Within r2SCAN+rVV10, glassy Si<sub>0.6</sub>N<sub>0.4</sub> (ρ = 2.467 g/cm³) (remark: a learned potential made the glass) is found to have a pressure of -5.4 GPa. amorphous B42C41Si10H7 at 2.721 g/cm³ was studied in r2SCAN+rVV10 (remark: a learned potential made the glass; the glass is under strong stress), where its pressure equals 12.4 GPa.